PBEsol+DMFT run on tetragonal barium nickel platinum phosphide Ba2Ni3PtP8 (P-4m2) finished: electronic specific heat coefficient = 11.62 mJ/(mol K²)
PBEsol+DMFT run on Ni2AuSn (Fm-3m) finished: electronic specific heat coefficient = 6.120 mJ/(mol K²)
PBEsol+DMFT run on orthorhombic tungsten titanium hafnium nitride W2TiHf2N5 (Imm2) finished: electronic specific heat coefficient = 8.85 mJ/(mol K²)
PBEsol+DMFT run on HfCr3Al2C2 (P3m1) finished: electronic specific heat coefficient = 15.456 mJ/(mol K²)
PBEsol+DMFT run on monoclinic nickel boride Ni2B (C2/m) finished: electronic specific heat coefficient = 3.732 mJ/(mol K²)
PBEsol+DMFT run on tetragonal intermetallic PtMn4 (I4/m) (remark: not the ground state) finished: electronic specific heat coefficient = 43.520 mJ/(mol K²)
PBEsol+DMFT run on tetragonal intermetallic NbW (P4/nmm) finished: electronic specific heat coefficient = 2.986 mJ/(mol K²)
PBEsol+DMFT run on tetragonal intermetallic Ti3Pd5 (P4/mmm), ε_biax = +3% in the (001) plane, all other strains zero finished: electronic specific heat coefficient = 13.920 mJ/(mol K²)
PBEsol+DMFT run on monoclinic intermetallic ZrTiMn2Co2 (Pc) finished: electronic specific heat coefficient = 32.496 mJ/(mol K²)
PBEsol+DMFT run on cubic intermetallic TiCu3 (Pm-3m), cell parameters taken from TiPd3 finished: electronic specific heat coefficient = 29.280 mJ/(mol K²)
PBEsol+DMFT run on PtTiGeSi (P4mm) finished: electronic specific heat coefficient = 7.556 mJ/(mol K²)
PBEsol+DMFT run on CrV2CN2 (I4/mmm) (remark: not the ground state) finished: electronic specific heat coefficient = 20.532 mJ/(mol K²)
PBEsol+DMFT run on (10-10)-oriented hexagonal intermetallic TaIrRh surface (P63/mmc), film thickness 3.8 Å finished: electronic specific heat coefficient = 7.032 mJ/(mol K²)
PBEsol+DMFT run on rhombohedral intermetallic CoAg (R-3m), (0001) biaxial strain, ε = -0.8% finished: electronic specific heat coefficient = 87.08 mJ/(mol K²)
PBEsol+DMFT run on rhombohedral gold nickel sulfide AuNiS2 (R-3m) finished: electronic specific heat coefficient = 8.708 mJ/(mol K²)
PBEsol+DMFT run on hexagonal Zr3IrZnNiAl3 (P-6) finished: electronic specific heat coefficient = 8.289 mJ/(mol K²)